r²SCAN+rVV10 predicts that O5SiTe [Pna2_1] has a net magnetic moment of 0.00 μB per formula unit.